Simulation summary

compound & space group & system & functional & remark & result \\
\hline
CaGe2O5 & Pbam & Li on Ca's site, in the growth that favours it most & r2SCAN with HSE06 band edges & further charges may be stable & energy of formation for net charge +1 with the electron chemical potential at the VBM 2.67 eV; energy of formation for net charge 0 with the electron chemical potential at the VBM 2.02 eV; energy of formation for net charge -1 with the electron chemical potential at the VBM 3.66 eV \\
ordered Ca$_3$BiAs$_{0.5}$P$_{0.5}$ & P2$_1$/c & O$_{Bi}$, in the growth limit that most favours this defect & r2SCAN+rVV10 with HSE06 band edges & - & energy of formation for net charge +1 with the electron chemical potential at the VBM 1.39 eV; energy of formation for net charge 0 with the electron chemical potential at the VBM 2.43 eV; energy of formation for net charge -1 with the electron chemical potential at the VBM 3.85 eV \\
AgYTe$_2$ & P$\bar{4}$2$_1$m & Ag$_{i}$, in the growth limit that most favours this defect & r2SCAN+rVV10 with HSE06 band edges & - & energy of formation for net charge +1 with the electron chemical potential at the VBM 0.07 eV; energy of formation for net charge 0 with the electron chemical potential at the VBM 1.49 eV; energy of formation for net charge -1 with the electron chemical potential at the VBM 3.50 eV \\
Cu2Al2TeSe3 & C2 & Co on Cu's site, in the growth that favours it most & r2SCAN with HSE06 band edges & further charges may be stable & energy of formation for net charge +1 with the electron chemical potential at the VBM -0.30 eV; energy of formation for net charge 0 with the electron chemical potential at the VBM 0.61 eV; energy of formation for net charge -1 with the electron chemical potential at the VBM 2.98 eV \\
FeGa$_3$ (iron trigallide) & P4$_2$/mnm & Si$_{Ga}$, lattice site 8j, frac. coords. 0.34 0.34 0.26, grown under conditions where the defect forms most readily & r2SCAN with HSE06 band edges & - & energy of formation for net charge +1 with the electron chemical potential at the VBM -0.33 eV; energy of formation for net charge 0 with the electron chemical potential at the VBM 0.54 eV \\
NbO(AsO4) & P4/n & As vacancy, in the growth that favours it most & r2SCAN with HSE06 band edges & further charges may be stable & energy of formation for net charge -3 with the electron chemical potential at the VBM 15.32 eV; energy of formation for net charge -5 with the electron chemical potential at the VBM 21.53 eV \\
K2AgSb & Cmcm & Ba on K's site, in the growth that favours it most & r2SCAN+rVV10 with HSE06 band edges & - & energy of formation for net charge +1 with the electron chemical potential at the VBM -0.46 eV; energy of formation for net charge 0 with the electron chemical potential at the VBM 1.18 eV \\
scheelite-type lutetium orthovanadate & I4$_1$/a & Vac$_{Lu}$, in the growth limit that most favours this defect & r2SCAN with HSE06 band edges & further charges may be stable & energy of formation for net charge +2 with the electron chemical potential at the VBM 3.13 eV; energy of formation for net charge +1 with the electron chemical potential at the VBM 4.18 eV; energy of formation for net charge 0 with the electron chemical potential at the VBM 6.08 eV; energy of formation for net charge -1 with the electron chemical potential at the VBM 6.96 eV; energy of formation for net charge -3 with the electron chemical potential at the VBM 9.79 eV \\
Al$_2$Mg$_3$Si$_3$O$_{12}$ & Ia$\bar{3}$d & V$_{Si}$, in the growth limit that most favours this defect & r2SCAN with HSE06 band edges & further charges may be stable & energy of formation for net charge -4 with the electron chemical potential at the VBM 20.12 eV \\
sulvanite-type copper vanadium telluride & - & F$_{Te}$, in the growth limit that most favours this defect & r2SCAN+rVV10 with HSE06 band edges & - & energy of formation for net charge +1 with the electron chemical potential at the VBM 1.89 eV; energy of formation for net charge 0 with the electron chemical potential at the VBM 2.25 eV; energy of formation for net charge -1 with the electron chemical potential at the VBM 2.99 eV \\
rock-salt SrS & Fm-3m & interstitial H, in the growth that favours it most & r2SCAN+rVV10 with HSE06 band edges & - & energy of formation for net charge +1 with the electron chemical potential at the VBM 0.02 eV; energy of formation for net charge 0 with the electron chemical potential at the VBM 2.64 eV; energy of formation for net charge -1 with the electron chemical potential at the VBM 4.36 eV \\
Ti$_2$HfCaO$_7$ & P$\bar{1}$ & V$_{Hf}$, 2i site at (0.25, 1.0, 0.48), under the growth conditions most favorable for the defect & r2SCAN with HSE06 band edges & - & energy of formation for net charge +3 with the electron chemical potential at the VBM 1.84 eV; energy of formation for net charge +1 with the electron chemical potential at the VBM 3.92 eV; energy of formation for net charge 0 with the electron chemical potential at the VBM 5.44 eV; energy of formation for net charge -1 with the electron chemical potential at the VBM 7.71 eV; energy of formation for net charge -2 with the electron chemical potential at the VBM 9.94 eV \\
Cd4Te3Se & Pmm2 & Se vacancy, in the growth that favours it most & r2SCAN+rVV10 with HSE06 band edges & further charges may be stable & energy of formation for net charge +2 with the electron chemical potential at the VBM 0.12 eV; energy of formation for net charge +1 with the electron chemical potential at the VBM 1.24 eV; energy of formation for net charge 0 with the electron chemical potential at the VBM 1.39 eV \\
MoSeS (molybdenum sulfide selenide) & P$\bar{3}$m1 & Re$_{Mo}$, in the growth limit that most favours this defect & r2SCAN+rVV10 with HSE06 band edges & - & energy of formation for net charge +1 with the electron chemical potential at the VBM 0.18 eV; energy of formation for net charge -1 with the electron chemical potential at the VBM 2.22 eV \\
InCuSeS & Cc & Co$_{Cu}$, in the growth limit that most favours this defect & r2SCAN with HSE06 band edges & further charges may be stable & energy of formation for net charge +1 with the electron chemical potential at the VBM -0.43 eV; energy of formation for net charge 0 with the electron chemical potential at the VBM 0.50 eV \\
K3Na2SnP3 & Cmce & Mg on Na's site, site 8d at 0.24 0 0, in the growth that favours it most & r2SCAN+rVV10 with HSE06 band edges & further charges may be stable & energy of formation for net charge +1 with the electron chemical potential at the VBM -0.72 eV \\